Formula, Space group, Case, Method, Remark, Result
BeCdSi₂As₄, "I4̄, tetragonal", -, r2SCAN meta-GGA, -, me* 0.34 m_0
Na₂MnGeBr₆, "R3, rhombohedral", -, r²SCAN+U+rVV10, -, ⟨q_Bader⟩(Na) 0.87 e; ⟨q_Bader⟩(Mn) 1.36 e; ⟨q_Bader⟩(Ge) 1.03 e; ⟨q_Bader⟩(Br) -0.69 e
In₃GaAl₂PN₅, "Cm, monoclinic", -, r2SCAN meta-GGA, -, mean density of states in a window of roughly ±0.4 eV centred on EF 0.047 states/eV per atom
LiYMg₂S₄, "P2/m, monoclinic", -, r2SCAN meta-GGA, -, ⟨q_Bader⟩(Li) 0.91 e; ⟨q_Bader⟩(Y) 2.03 e; ⟨q_Bader⟩(Mg) 1.71 e; ⟨q_Bader⟩(S) -1.59 e
Ni₆OF₁₁, "Amm2, orthorhombic", -, r²SCAN+U, -, electron m* (∥ a) 3.8 m_0; effective electron mass in the c direction 5.5 m_0
Ag₃CdFe₃F₁₄, "R3̄m, rhombohedral", -, r2SCAN meta-GGA, -, computed energy gap 0.24 eV
MnPd₅Au₂, "Pbam, orthorhombic", -, r2SCAN meta-GGA, -, computed energy gap 0.00 eV
Mg₃TeO₆, "R3̄, rhombohedral", -, HSE06 hybrid DFT, -, computed energy gap 5.10 eV
Mn₃Rh₂Se₈, "C2/m, monoclinic", -, r²SCAN shifted to the HSE06 gap, -, "refractive index n (λ → ∞) 4.17; high-frequency dielectric constant 17.4; n at 589 nm 3.57; static electronic birefringence 0.746; birefringence value (Δn) at λ = 589 nm 0.469; E_onset (direct absorption, α = 1/μm) 0.80 eV"
LuRh₂(100)/Ta₃N₅(110) interface, -, -, r²SCAN+rVV10, -, shortest nearest-neighbor distance across the interface 2.15 Å; dipole potential step across the interface -0.80 eV
Y₆CuSe₅, "C2/m, monoclinic", -, r2SCAN meta-GGA, -, ΔHf -1.76 eV atom⁻¹
Al₃InP₂As₂, "Pmm2, orthorhombic", -, PET-OMAD-S (machine-learned potential), -, θD from the mean sound velocity 358.0 K
PtCr2O6, Pnnm, -, r²SCAN+U, -, μ_Pt -0.09 μ_B; μ_Cr 1.96 μ_B
Sr₄PdGa, "C2/c, monoclinic", -, r2SCAN meta-GGA, -, ⟨q_Bader⟩(Sr) 1.12 e; ⟨q_Bader⟩(Pd) -1.93 e; ⟨q_Bader⟩(Ga) -2.55 e
GaCr₂V₂Se₈, "Imm2, orthorhombic", -, r2SCAN meta-GGA, -, Ga 4s partial density of states at the Fermi level per eV per Ga atom 0.010; Ga 4p partial density of states at the Fermi level per eV per Ga atom 0.014; Cr 3d partial density of states at the Fermi level per eV per Cr atom 0.073; V 3d partial density of states at the Fermi level per eV per V atom 0.47; Se 4p partial density of states at the Fermi level per eV per Se atom 0.043
MoP, "P6̄m2, hexagonal", -, r2SCAN meta-GGA, -, plasma frequency 5.5 eV; rms Fermi velocity 0.67 ×10⁶ m/s; DOS at EF summed over both spin channels 0.37 per eV per atom; electron–phonon coupling constant λ 0.28; electron–phonon transport coupling constant λtr 0.34; median phonon energy weighted by α_tr²F(ω)/ω 25 meV
Cu₄Zn₃Ga, "P4/mmm, tetragonal", -, r2SCAN meta-GGA, -, number of electrons in occupied 4p states per Ga atom 3.3; mean energy of the filled gallium 4p states measured from the Fermi level -4.14 eV
Pb₂Cd₂SeTe₃, "Pm, monoclinic", -, SevenNet-0 (machine-learned potential), -, ΔHf -0.42 eV atom⁻¹
BeGa2Se4, I-4, -, r²SCAN+rVV10, -, computed energy gap 2.33 eV
Ba₃B₂Se₆, "R3̄c, rhombohedral", -, r2SCAN meta-GGA, -, crystallographic density Dx 4.50 g/cc; energy above the convex hull of competing phases 26 meV atom⁻¹; atomization energy per atom 4.48 eV atom⁻¹
Tb₂Sc₂Ge₂H₃, "I4/mmm, tetragonal", -, r2SCAN meta-GGA, -, crystallographic density Dx 6.57 g/cc; energy above the convex hull of competing phases 57 meV atom⁻¹; D(EF) 0.35 per eV per atom
CsPu₂F₈, "C2/m, monoclinic", -, r2SCAN meta-GGA, -, atomic volume 16.4 A^3/atom
W4Mo3, R-3m, +2.4% biaxial strain in the (0001) plane, r²SCAN+SOC, -, atomic volume 16.3 A^3/atom
Pd3Zn10, Cm, -, r2SCAN meta-GGA, -, ⟨q_Bader⟩(Pd) -0.69 e; ⟨q_Bader⟩(Zn) 0.21 e
LaNiAl, "P2₁/c, monoclinic", -, r2SCAN meta-GGA, -, ⟨q_Bader⟩(La) 1.26 e; ⟨q_Bader⟩(Ni) -2.01 e; ⟨q_Bader⟩(Al) 0.75 e
fcc Co(111)/Ge₂Sb₂Te₅(0001) interface, -, -, r²SCAN+rVV10, this method failed a lab check: work of separation, ideal work of separation 1.36 J m-2
Li₂IrCl₆, "R3̄, rhombohedral", "freestanding sheet, 1-layer-thick film", r²SCAN+rVV10, -, energy of cleavage 0.22 J m-2
In4AsP3, P-43m, electrons, r²SCAN with spin–orbit coupling, -, peak relaxation-time-normalized power factor at 300 K 0.95 ×10¹⁰ W/(m K² s); peak relaxation-time-normalized power factor at 600 K 2.6 ×10¹⁰ W/(m K² s); peak relaxation-time-normalized power factor at 900 K 4.8 ×10¹⁰ W/(m K² s)
Y2CuAuAl6, P4mm, -, r2SCAN meta-GGA, -, reflectance trough wavelength 440 nm; dip reflectivity R_dip 56 %
Ga₄GeSb₂Se, "I4̄, tetragonal", -, r²SCAN+rVV10, -, shear modulus μ 35 GPa; elastic modulus (E) 88 GPa
Rb₂CaCe₂S₆, "C2/m, monoclinic", -, r²SCAN+rVV10, -, energy above the hull (EAH) 46 meV atom⁻¹; atomization energy per atom 4.81 eV atom⁻¹; crystallographic density Dx 3.40 g/cc
AuAl, "P2₁/m, monoclinic", "neutral vacancy on the Au sublattice (V_Au), 2e site (0.19, 0.25, 0.51), under Au-rich conditions", r2SCAN meta-GGA, -, energy of formation with atoms fixed at their unrelaxed positions 1.75 eV